Simulation summary

rSCAN predicts that an Al<sub>i</sub><sup>×</sup> center in Mg<sub>3</sub>Al<sub>2</sub>Se<sub>6</sub> in #146 (33-atom cell) (remark: doubtful: the moment doesn't fit the electron count, so bands are partly filled on this k-mesh) has a computed largest spacing between adjacent energy levels near the Fermi level of 0.841 eV and a computed energy of the lowest unoccupied state relative to the highest occupied state of 0.000 eV. HSE06 predicts that LiAgYCl5 in C2/c has a computed band gap of 4.96 eV. r2SCAN gives Zr<sub>2</sub>Se<sub>3</sub> in #12 a net magnetic moment μ of 0.00 μB/atom. r2SCAN+rVV10 gives Zn6TeSe4O5(TeO3) in P21 (no spin) a mean atomic volume of 17.9 Å³/atom. HSE06 predicts that Ti<sub>4</sub>Fe in #87 has a minimum optical phonon frequency ω<sub>min</sub> at the Γ point (imaginary modes negative) of -66.49 1/cm. DD-RSH-CAM gives an Al<sub>Sn</sub> center in 2H-tin disulfide in #164 (remark: further charges may be stable) a (+/−) defect level above the top of the valence band of 0.87 eV and a (+/−) defect level below the bottom of the conduction band of 1.82 eV. optB88-vdW gives a Hg<sub>Cd</sub> center in Cd<sub>2</sub>GeAs<sub>4</sub> in #62 (1 in 8) (remark: doubtful: it includes the strain energy of another functional's geometry) an energy of substitution of 0.55 eV. r2SCAN with spin–orbit coupling predicts that holes in beta-tellurium dioxide in #61 has a S (300 K, doping 1e+18 cm⁻³) of 527 μV K⁻¹, a S (300 K, doping 1e+19 cm⁻³) of 332 μV K⁻¹, a S (300 K, doping 1e+20 cm⁻³) of 166 μV K⁻¹ and a S (300 K, doping 1e+21 cm⁻³) of 80 μV K⁻¹. r2SCAN+U gives MnTa2O6 in P42/mnm a ΔE<sub>f</sub> of -2.99 eV per atom. r2SCAN gives WMo in #227 a color coordinate L* of 80, a redness (a*) of 1, a b* value of 1 and a C* of 1. r2SCAN gives Ti<sub>5</sub>Rh<sub>6</sub>Sn in #71 a shortest Ti–Rh distance of 2.60 angstrom and a shortest Rh–Sn distance of 2.67 angstrom. r2SCAN+U+rVV10 gives NiCo<sub>2</sub>O<sub>6</sub> in #12 a largest local spin moment inside an integration sphere of 1.03 Bohr magnetons.